Computed values

r2SCAN+rVV10 gives RbFeSe₂ (C2/c, no. 15) a cell volume of 463.8 Å³ and a number of formula units Z of 4.

GGA-PBEsol gives MgScZr (P4/nmm, no. 129) a unit cell volume of 135.5 Å³ and a number of atoms in the cell of 6.

GGA-PBEsol predicts that ScInGeSiO7 (P1) has a volume of the unit cell of 134.6 Å³, a number of formula units Z of 1 and a volume per atom of 12.24 Å³.

HSE predicts that Ge₃SSe₂ (C2/c, no. 15) has a volume of the unit cell (Z = 4) of 514.2 Å³ and a volume per atom of 21.42 Å³.

r2SCAN+rVV10 gives Nd₂ScInO₆ (P31m, no. 157) a conventional cell volume (Z = 3) of 440.1 Å³.

r2SCAN+rVV10 gives double perovskite lanthanum magnesium titanate a conventional cell volume (20 atoms) of 241.8 Å³.

GGA-PBEsol predicts that Pb₂TiSnO₆ (P4/mmm, no. 123) has a unit cell volume (10 atoms) of 127.8 Å³.

rigid-ion Morse (force field) gives ZrO₂ (zirconia) (P3₁21, no. 152) a unit-cell volume (9 atoms) of 250.3 Å³.

r²SCAN gives TiNb₂Rh₃ (P4/mmm, no. 123) a conventional cell volume of 92.04 Å³ and a number of formula units Z of 1.

r²SCAN predicts that TaMnIrRh (I4̄m2, no. 119) (remark: doubtful: it relaxed to a cell whose proportions differ from the given one's by over 8%) has a conventional cell volume of 120.1 Å³ and a number of atoms in the cell of 8.

MACE-MPA-0 (machine-learned potential) gives Ti₆CN₅ (C2/m, no. 12) a cell volume (Z = 2) of 229.8 Å³.

r²SCAN gives Ag₈Au₂Sn (C2/m, no. 12) a volume of the conventional unit cell (Z = 2) of 393.1 Å³.